Within r2SCANh, Mg3AsN (space group Imma) is found to have a cell volume V (40 atoms) of 591.6 Å³.
Ir2Ba (space group P4332) was studied in SevenNet-l3i5 (machine-learned potential), where its volume of the conventional unit cell equals 315.0 Å³ and its number of atoms in the cell equals 12.